Q: What does DFT-r2SCAN give for rhombohedral Mg₃Ge₉B₃₆C [R3m, No. 160]?
A: The d_h is 5.3 pC/N, the lowest eigenvalue of the piezoelectric strain tensor d_3jk (field along polar axis 3) is -0.6 pC/N, the maximum shear piezoelectric coefficient is 5.2 pC/N and the highest piezoelectric coupling k² for thickness-shear vibration is 2.4 %.